strained cells' levels (r2SCAN, without spin-orbit coupling) gives chalcopyrite CdSiAs2 a hole deformation potential of 1.0 eV.

strained cells' levels (r2SCAN, without spin-orbit coupling) predicts that Ba2AuP (No. 141) has a hole deformation potential of 1.5 eV.

strained cells' levels (r2SCAN, without spin-orbit coupling) gives Be2AsN3 (No. 44) (temperature: 300, bands: hse06, carriers: holes, doping: 19) a hole deformation potential of 3.0 eV.